DFT results

Calculations on Sn4S5 [I4/m] with r2SCAN+rVV10 yield a C$_v$(50 K) of 92.7 J/(mol K), a C$_v$(100 K) of 167.4 J/(mol K), a C$_v$(200 K) of 207.0 J/(mol K), a C$_v$(298 K) of 216.0 J/(mol K), a C$_v$(600 K) of 222.3 J/(mol K) and a C$_v$(1000 K) of 224.1 J/(mol K).
With harmonic phonons (r2SCAN+U, with PBEsol+U's Born charges), we obtain for NaV(SO4)F2 [P21/c] a first phononic bandgap edge ratio f$_{upper}$/f$_{lower}$ from r2SCAN+U (1 when there is no gap) of 1.03, an E$_{ZPE}$ (r²SCAN+U) of 78.2 meV per atom, a r2SCAN+U vibrational entropy S$_{vib}$ at 298 K of 186.3 J/(mol K) and a vibrational heat capacity C$_v$ at 298 K from r2SCAN+U harmonic phonons of 160.2 J/(mol K).
With r2SCAN+rVV10, we obtain for glassy Ti-doped HfO$_2$ (6 cation % Ti) (remark: a learned potential made the glass) a phonon contribution to the entropy at 300 K of 2.43 k_B per atom and a zero-point vibrational energy (ZPVE) of 67.9 meV per atom.
With PBEsol+DMFT, we obtain for YNi$_3$Si$_2$ [P6/mmm] an electronic specific heat coefficient of 11.046 mJ/(mol K²).
Calculations on Mn$_2$W$_5$ [C2/m] with PBEsol+DMFT yield an electronic specific heat coefficient of 47.404 mJ/(mol K²).
With DFT (r2SCAN), we obtain for HfZrAl$_2$ [P4/mmm] a ΔE$_{hull}$ of 83 meV per atom, an energy of cohesion of 5.24 eV per atom, a density of states at the Fermi level of 0.66 per eV per atom, a bare Sommerfeld coefficient of 6.24 mJ/(mol K²), a D$_{calc}$ of 7.11 g/cm3 and a formation energy with SOC of -0.433 eV per atom.
Calculations on Sc4Pd2AgGa [R-3m] with DFT (r2SCAN) yield a ΔE$_{hull}$ of 27 meV per atom, an energy of cohesion of 4.43 eV per atom, a density of states at the Fermi level of 0.59 per eV per atom, a bare Sommerfeld coefficient of 11.12 mJ/(mol K²) and a D$_{calc}$ of 6.35 g/cm3.
With r2SCAN, harmonic, we obtain for LiSi3N4 [Cmc21] a band-edge frequency ratio f$_{upper}$/f$_{lower}$ of the first phononic bandgap calculated with r2SCAN (1 if no gap exists) of 1.01, a r2SCAN ZPE of 105.4 meV per atom and an entropy of lattice vibrations at 298 K at the r2SCAN level of 81.6 J/(mol K).